{"formula": "Mo2CrGe", "sg": "P42/mmc", "xc": "r²SCAN", "unit-cell volume (8 atoms) [Å³]": 116.1}
{"formula": "Na2BeGeS4", "sg": "I-4", "xc": "PET-MAD-S 1.6 (machine-learned potential)", "cell volume V (16 atoms) [Å³]": 331.8}
{"formula": "AgAuSe₂", "sg": "C2/m, no. 12", "xc": "r²SCAN", "conventional cell volume [Å³]": 185.7, "number of atoms in the cell": 8}
{"formula": "CdZn₃Te₄", "sg": "P-43m, no. 215", "xc": "SevenNet-l3i5 (machine-learned potential)", "unit cell volume (8 atoms) [Å³]": 249.5, "volume per atom [Å³]": 31.19}
{"formula": "Y2GeI2", "sg": "R-3m", "xc": "GGA-PBE", "unit cell volume (hexagonal axes, Z = 3) [Å³]": 539.4, "volume per atom [Å³]": 35.96}
{"formula": "CdTi₂O₅", "sg": "Cmcm, no. 63", "xc": "r2SCAN+rVV10", "conventional cell volume (Z = 4) [Å³]": 394.9, "volume per atom [Å³]": 12.34}
{"formula": "Ga₂GeTe", "sg": "Pmn2₁, no. 31", "xc": "GGA-PBEsol", "unit cell volume [Å³]": 212.8, "number of atoms in the cell": 8}
{"formula": "delta-TiH2", "sg": "Fm-3m", "xc": "LDA", "unit cell volume [Å³]": 81.96, "number of formula units Z": 4, "volume per atom [Å³]": 6.830}
{"formula": "YAl₂C₂", "sg": "P-3m1, no. 164", "xc": "r²SCAN", "unit cell volume [Å³]": 63.85, "number of atoms in the cell": 5}
{"formula": "BeHgGe2As4", "sg": "Aem2", "xc": "GGA-PBEsol", "volume of the unit cell [Å³]": 716.8, "number of formula units Z": 4}
{"formula": "GeSiO₄", "sg": "C222₁, no. 20", "xc": "GGA-PBEsol", "cell volume V [Å³]": 320.8, "number of atoms in the cell": 24}
{"formula": "Tl₄SnSe₄", "sg": "P2₁/c, no. 14", "xc": "r2SCAN+rVV10", "cell volume V (Z = 4) [Å³]": 1103, "volume per atom [Å³]": 30.63}